Simulation summary

BEEF-vdW gives CsAgSe in P63/mmc a cell volume V of 209.5 Å³, a number of atoms in the cell of 6 and a volume per atom of 34.91 Å³.
DFT (r2SCAN) predicts that NaCaNbSiO6 in #146 has a cell volume V (hexagonal axes, 30 atoms) of 311.1 Å³.
DFT (r2SCAN) gives Rb2Rh4P3 (rubidium rhodium phosphide) in #139 a cell volume V (18 atoms) of 433.1 Å³ and a volume per atom of 24.06 Å³.
r2SCAN+U gives BiMn2PaO8 (bismuth manganese protactinium oxide) in #119 a cell volume V of 327.4 Å³ and a number of atoms in the cell of 24.